Compound  Symmetry  Case  Functional  Remark  Result
O$_{9}$Re$_{2}$Sr$_{2}$  P4/nmm, tetragonal  -  DFT-PBEsol  -  crystal density 5.92 g/cm³; energy above the convex hull of competing phases 12 meV atom⁻¹
CuGe$_{2}$Mn$_{2}$  P2/c, monoclinic  Ga replacing Ge (6-fold site), sublattice concentration 1/12  DFT (LDA)  doubtful: it includes the strain energy of another functional's geometry  substitutional energy -0.01 eV
La$_{3}$O$_{9}$Sc$_{2}$Y  P3m1, trigonal  same cell size and shape as La$_{3}$YLu$_{2}$O$_{9}$  hybrid DFT (HSE06)  -  average nearest-neighbor distance 2.264 Å; mean distance d$_{avg}$ of the 4 nearest atoms from the Sc site 2.154 Å
Ta4CrMn  P4/mmm  -  DFT (r2SCAN)  -  real part of the dielectric constant at a wavelength of 633 nm 7.6; imaginary part of the dielectric constant at a wavelength of 633 nm 32
FeLaO$_{5}$Sn  P2$_{1}$2$_{1}$2$_{1}$, orthorhombic  -  r2SCAN+U+rVV10  -  crystal density 6.25 g/cm³; energy above the convex hull of competing phases 45 meV atom⁻¹
AlBaGaTe$_{4}$  P4/nbm, tetragonal  -  r2SCAN+rVV10  -  average on-site force constant of Ba 52 N/m; average on-site force constant of Ga 122 N/m; average on-site force constant of Al 134 N/m; average on-site force constant of Te 95 N/m
Y3Pd2CuAl3  P-62m  -  DFT (r2SCAN)  -  minimum copper–aluminum bond distance d$_{min}$ 2.59 Å; minimum palladium–aluminum bond distance d$_{min}$ 2.80 Å; minimum yttrium–copper bond distance d$_{min}$ 2.92 Å
O$_{7}$Si$_{2}$Sn$_{2}$  P-1, triclinic  -  DFT (r2SCAN)  -  energy above the hull (EAH) 88 meV atom⁻¹; atomization energy per atom 5.57 eV per atom; crystal density 4.88 g/cm³; energy of formation including the spin-orbit interaction -2.319 eV per atom
CuAlGe  F-43m  (110) surface, 6.1 Å film  hybrid DFT (HSE06)  -  average DOS within approximately ±0.2 eV of the Fermi level 0.389 states/eV per atom
CdB2PbO6  R-3  -  revPBE0  -  lowest ω$_{opt}$(Γ) (< 0 if imaginary) 114.6 cm⁻¹
MoSSe$_{3}$W  P-6m2, hexagonal  for T = 600 K  r2SCAN+rVV10  -  50% thermal conductivity accumulation frequency at 100 nm grain size 89 cm⁻¹; 90% thermal conductivity accumulation frequency at 100 nm grain size 138 cm⁻¹
KAu(SeO4)2  C2/m  -  DFT (r2SCAN)  -  minimum selenium–oxygen bond distance d$_{min}$ 1.61 Å; minimum gold–oxygen bond distance d$_{min}$ 2.00 Å; minimum potassium–oxygen bond distance d$_{min}$ 2.72 Å
Ca2ThS4  Cmmm  -4.5% uniaxial strain along [001]  DFT (LDA)  -  strain energy per atom 15.79 meV atom⁻¹; σ$_{uniaxial}$ (tensile > 0) -4.290 GPa
Ir$_{2}$SrTi$_{2}$  I4/mmm, tetragonal  -  DFT (r2SCAN)  -  Ti 3d orbital occupancy per atom 2.8; DOS-weighted average of E − E$_{F}$ over occupied Ti 3d states -2.35 eV; Ir 5d orbital occupancy per atom 8.2; DOS-weighted average of E − E$_{F}$ over occupied Ir 5d states -3.19 eV
Li$_{4}$O$_{6}$PtRu  C2, monoclinic  -  DFT (r2SCAN)  -  electric field gradient V$_{zz}$ at Ru 21.2 ×10²¹ V/m²; asymmetry parameter of the electric field gradient at Ru 0.17; Ru NQCC (absolute value) 236 MHz; highest Ru NQR frequency 70.3 MHz
CH$_{5}$ClNO$_{3}$PZn  P2$_{1}$/c, monoclinic  -  r2SCAN+rVV10  -  hole density-of-states effective mass 13 m₀; effective DOS N$_{v}$ (T = 300 K) 1.1e+21 per cm³; energy separation between the two highest valence bands 0.00 eV
Al$_{3}$BN$_{2}$P$_{2}$  Pm, monoclinic  -  hybrid DFT (HSE06)  -  calculated electronic band gap 0.72 eV
Ag$_{3}$As$_{2}$FeO$_{8}$  C2/m, monoclinic  -  r2SCAN+U shifted to the HSE06 gap  -  refractive index along the b axis at 589 nm 2.11; refractive index at 589 nm in a direction 30° from the a axis 2.12; principal index of refraction at λ = 589 nm with vibration direction 26° from c 2.14
Co$_{2}$F$_{6}$Zn  P-31m, trigonal  -  r2SCAN+U and HSE06  -  optical dielectric constant 2.41; ε$_{0}$ − ε$_{∞}$ 4.35; refractive index 1.55; Δn 0.048; optical reflectivity at photon energies below E$_{g}$ 0.047; electronic polarizability α$_{e}$ 7.82 Å³ per formula unit
C$_{6}$H$_{8}$N$_{2}$O$_{4}$  P2$_{1}$/c, monoclinic  -  r2SCAN+rVV10  -  energy above the hull (EAH) 540 meV atom⁻¹; atomization energy per atom 4.44 eV per atom; crystal density 1.54 g/cm³
Hf2SbSe6  C2/m  -  r2SCAN+rVV10  -  unscreened plasma energy of the conduction electrons 1.67 eV; minimum Drude plasma frequency over polarization directions 0.77 eV; lowest plasmon energy 18.90 eV; percentage of solar radiation absorbed by an opaque slab 68 %; T$_{lum}$ (film thickness 10 nm) 51 %; hyperbolic bandwidth 0.09 eV
Fm-3m SrF2(111) on I4/mmm SrO2(001)  -  -  r2SCAN+rVV10 with HSE06 band edges  -  VBM of the film relative to the substrate -3.38 eV; CBM of the film relative to the substrate 0.986 eV
montebrasite (AlHLiO$_{5}$P)  -  -  DFT (r2SCAN)  -  E$_{f}$ -2.56 eV per atom
Cr$_{8}$Mn$_{3}$NiS$_{16}$  R3m, rhombohedral  -  DFT (r2SCAN)  -  T$_{MFA}$ 291 K; Weiss temperature -19 K
GaInN$_{2}$  I-42d, tetragonal  Ga self-interstitial, reservoirs: phases into which the host would decompose  r2SCAN with HSE06 band edges  further charges may be stable  E$_{f}$(q = +2, E$_{F}$ = E$_{VBM}$) 1.99 eV; E$_{f}$(q = +1, E$_{F}$ = E$_{VBM}$) 3.45 eV; E$_{f}$(q = 0, E$_{F}$ = E$_{VBM}$) 4.93 eV
NiB  Cmcm  -  DFT (r2SCAN)  -  unscreened plasma energy of the conduction electrons 5.11 eV; minimum Drude plasma frequency over polarization directions 4.35 eV; lowest plasmon energy 23.29 eV; percentage of solar radiation absorbed by an opaque slab 45 %; T$_{lum}$ (film thickness 10 nm) 23 %; hyperbolic bandwidth 0.00 eV
Pd$_{3}$Sc$_{2}$Zr  P4/mmm, tetragonal  -  DFT (r2SCAN)  -  plasma frequency ω$_{p}$ 5.13 eV; √⟨v_F²⟩ 5.18 ×10⁵ m/s; interconnect figure of merit ρλ 10.4 ×10⁻¹⁶ Ω m²; smallest principal plasma frequency 4.13 eV; Drude plasma energy (maximum over directions) 5.56 eV; ρλ along the most favorable axis 9.06 ×10⁻¹⁶ Ω m²
CeN$_{3}$Np  Pnma, orthorhombic  -  hybrid DFT (HSE06)  -  calculated electronic band gap 0.63 eV
high cristobalite (O$_{2}$Si)  -  holes  HSE06 with spin–orbit coupling  -  largest ratio of power factor to scattering time at 300 K 42 ×10¹⁰ W/(m K² s); largest ratio of power factor to scattering time at 600 K 69 ×10¹⁰ W/(m K² s); largest ratio of power factor to scattering time at 900 K 84 ×10¹⁰ W/(m K² s)
a-Al$_{2}$O$_{3}$-HfO$_{2}$-ZrO$_{2}$-SiO$_{2}$ (molar ratio 46:23.4:23.4:7.3)  -  -  r2SCAN+rVV10  a learned potential made the glass  mass per unit volume 4.773 g/cm³; modulus of elasticity 146.757 GPa; cation coordination number (mean) 5.158; average distance between bonded atoms 1.926 Å; ΔE$_{f}$ -3.366 eV per atom
Mo$_{2}$V$_{6}$W  Fmmm, orthorhombic  -  DFT (r2SCAN)  -  total DOS at the Fermi energy calculated with SOC 1.05 per eV per atom
F$_{6}$LiTa  Fm-3m, cubic  -  DFT (r2SCAN)  -  energy above the hull (EAH) 0.0 meV atom⁻¹; atomization energy per atom 5.34 eV per atom; crystal density 4.19 g/cm³; energy of formation including the spin-orbit interaction -3.485 eV per atom